Calculated properties

Ba3Te7Th (space group Imm2) by r2SCAN+rVV10 → formation energy -1.6 eV per atom
CuGeSbSe (space group R3m) by OFR2 (remark: doubtful: it includes the strain energy of another functional's geometry) → formation energy -0.1 eV per atom
V2AgAl (space group P4/nmm) by r²SCAN → formation energy -0.2 eV per atom
Cu4MgSr (space group F-43m) by r²SCAN → formation energy 0.0 eV per atom
C14H13N5OZn (space group P-1) by r2SCAN+rVV10 → formation energy -0.1 eV per atom
ClCo2F3 (space group P-1) by r2SCAN+U+rVV10 → formation energy -2.0 eV per atom
Te6TiVZr (space group Cm) by r²SCAN (remark: not the ground state; doubtful: it includes the strain energy of another functional's geometry) → formation energy -0.8 eV per atom
IrRuSb5Te (space group C2/m) by r²SCAN → formation energy -0.3 eV per atom
In2PbS4 (space group Pnma) by r2SCAN+rVV10 → formation energy -0.8 eV per atom
Cs16HgZn4P8 (space group R-3m) by HSE → formation energy -0.4 eV per atom
AgInSeTe (space group Cc) by r2SCAN+rVV10 → formation energy -0.4 eV per atom
CuLaSiTe4 (space group P-1) by r2SCAN+rVV10 → formation energy -0.7 eV per atom
Cl3F2Sb (space group I-4) by r2SCAN+D4 → formation energy -1.5 eV per atom
Br2Sn (space group P-3m1) by r²SCAN → formation energy -0.8 eV per atom [expt.: Br2Sn (Pnma): formation enthalpy = -0.919 eV/atom (single crystal, 298 K)]
Ce4ThO9 (space group I-4) by r2SCAN+U → formation energy -3.9 eV per atom
orthorhombic B2Ru by RPA@r2SCAN → formation energy -0.3 eV per atom